With DFT (r2SCAN), we obtain for YRh2Sb2 (space group #129) a colour CIELAB (L*) of 72, a colour CIELAB (a*) of 2, a colour CIELAB (b*) of 2 and a colour CIELAB (C*) of 3.
Calculations on Ga5O7(OH) (space group P63mc) with DFT (r2SCAN) yield a mean electron effective mass of 0.28 m_e.
Calculations on P63/mmc Cd(10-11) on F-43m AlSb(110) with r²SCAN+rVV10 yield a shortest distance across of 2.72 Å and an interface dipole of -0.419 eV.
With DFT (r2SCAN), we obtain for Mn2Co4SiAs (space group #123) a formation energy of -0.35 eV/atom.
With hybrid DFT (HSE06), we obtain for LaPS (space group #62) a net magnetic moment of 0.00 μB/atom.
With DFT (r2SCAN), we obtain for YCu3O3 (space group P4/nmm) a largest atomic moment of 0.40 μB, a magnetisation of 0.00 T, a size of the spin polarisation at Fermi level of 0.00 % and a lead of parallel spins over the best other order of -25 meV per magnetic atom.
Calculations on Ta5WCr4 (space group #123) (at 3 GPa) with r²SCAN+rVV10 yield a density of states within about 0.2 eV of the Fermi level of 0.920 states/eV per atom.
Calculations on CoNi3Ge2Si2 (space group Pm) with MACE-MPA-0 (machine-learned potential) yield a bulk modulus of 155 GPa.